DFT results

Q: What does SCAN give for AlAuSe2 in I-42d, No. 122?
A: The volume of the unit cell is 383.1 Å³ and the number of atoms in the cell is 16.

Task: estimate the r2SCAN result for PdFe4Hf in F-43m, No. 216.
Answer: volume of the unit cell 328.1 Å³, number of formula units Z 4 and volume per atom 13.67 Å³